Computed values

1. Cu3Al2RhO6 [C2/m]: PBEsol average nearest-neighbor distance around Rh (CN = 6) 2.036 Å, average nearest-neighbor distance around Al (CN = 6) 1.911 Å